r²SCAN run on Cs1 Nb3 O8 [Cmcm] finished: total magnetic moment = 0.00 μB/formula unit
r2SCAN+rVV10 run on GdAuSb [P63/mmc] finished: total magnetic moment = 0.00 μB/formula unit